{"formula": "chromium(110) bonded to hafnium oxide (101) (tetragonal zirconia structure)", "xc": "r2SCAN+rVV10", "spacing [Å]": 1.20}